Computed values

hexagonal Ti2ZnC (space group No. 194)
functional: r²SCAN
E above hull: 62 meV atom⁻¹
cohesive energy: 5.23 eV/atom
total density of states (TDOS) at EF: 0.51 per eV per atom
unrenormalized Sommerfeld coefficient γ0: 4.84 mJ/(mol K²)
mass per unit volume: 5.25 g/cm^3

cubic Pd6Ag2B (space group No. 225)
functional: r²SCAN
E above hull: 0.0 meV atom⁻¹
cohesive energy: 4.26 eV/atom
total density of states (TDOS) at EF: 0.30 per eV per atom
unrenormalized Sommerfeld coefficient γ0: 6.30 mJ/(mol K²)
mass per unit volume: 10.83 g/cm^3